Computed values

optB86b-vdW run on W5Si3-type Cr5Si3 finished: μ_spin(Cr) = 0.00 μB, μ_spin(Si) = 0.00 μB